orthorhombic Fe4Co6MnNi5 (Fmmm)
functional: LDA
remark: doubtful
unit cell volume (64 atoms): 648.8 Å³

hexagonal MoNiAs (P-62m)
functional: MACE-MPA-0 (machine-learned potential)
cell volume V: 120.7 Å³
number of atoms in the cell: 9

tetragonal RuAl2 (I4/mmm)
functional: BEEF-vdW
conventional cell volume: 84.22 Å³
number of atoms in the cell: 6

cubic LAO (Pm-3m)
functional: SCAN
unit cell volume (Z = 1): 53.95 Å³
volume per atom: 10.79 Å³

orthorhombic MgAu5Al2 (Cmmm)
functional: r2SCAN
cell volume V: 266.8 Å³
number of formula units Z: 2
volume per atom: 16.67 Å³

monoclinic Li2HfZr3N6 (Cm)
functional: PBEsol
cell volume V: 277.5 Å³
number of formula units Z: 2

olivine-type Mg2GeSe4
functional: LDA
volume of the conventional unit cell (28 atoms): 640.1 Å³
volume per atom: 22.86 Å³

orthorhombic CH2O2·HF (Pnma)
functional: r2SCAN+rVV10
unit cell volume: 247.2 Å³
number of formula units Z: 4

tetragonal tungsten oxydichloride (I41/amd)
functional: r2SCAN
cell volume V: 752.6 Å³
number of atoms in the cell: 32
volume per atom: 23.52 Å³

Bi2Te3 (R-3m)
functional: PBE+D3(BJ)
cell volume V (hexagonal axes): 504.4 Å³
number of formula units Z: 3

Fe3O4 (C2/m)
functional: r2SCAN+U
cell volume (Z = 2): 151.9 Å³
volume per atom: 10.85 Å³

rhombohedral Fe3Sb4O6F6 (R3m)
functional: r2SCAN+U
conventional cell volume (hexagonal axes, 57 atoms): 855.6 Å³
volume per atom: 15.01 Å³

rhombohedral Ca4NiSe5 (R-3m)
functional: PBEsol
cell volume V (hexagonal axes): 690.7 Å³
number of atoms in the cell: 30
volume per atom: 23.02 Å³

rhombohedral CsMnCl4 (R-3)
functional: r2SCAN
unit-cell volume (hexagonal axes, 54 atoms): 1623 Å³

monoclinic ZnSnSbP (Cc)
functional: MACE-MPA-0+D3(BJ) (machine-learned potential)
unit-cell volume: 419.9 Å³
number of atoms in the cell: 16

orthorhombic InYB2N4 (Pmm2)
functional: PET-OMAD-S (machine-learned potential)
unit cell volume: 86.68 Å³
number of formula units Z: 1

rock-salt YAs (Fm-3m)
functional: PBE
unit cell volume: 197.8 Å³
number of atoms in the cell: 8

orthorhombic ScPd2Si (Pnma)
functional: r2SCAN
volume of the unit cell (Z = 4): 256.5 Å³

triclinic C18H12AgS12 (P-1)
functional: r2SCAN+D3(BJ)
volume of the unit cell (Z = 1): 546.0 Å³

orthorhombic TaPt (Cmcm)
functional: PBEsol
unit cell volume: 130.5 Å³
number of atoms in the cell: 8

InAlP2 (R-3m)
functional: PBE
volume of the unit cell (hexagonal axes, 12 atoms): 228.5 Å³
volume per atom: 19.04 Å³

tetragonal CoGa3 (P42/mnm)
functional: revPBE
conventional cell volume (16 atoms): 259.4 Å³

V2B3 (Cmcm)
functional: r2SCAN+D3(BJ)
cell volume V: 162.2 Å³
number of formula units Z: 4
volume per atom: 8.109 Å³

DyPdCd (P-62m)
functional: PBE
volume of the unit cell: 196.9 Å³
number of formula units Z: 3